Task: estimate the r2SCAN with the coupling to phonons result for D022 HfAl3.
Answer: r2SCAN Sommerfeld coefficient 3.31 mJ/(mol K²)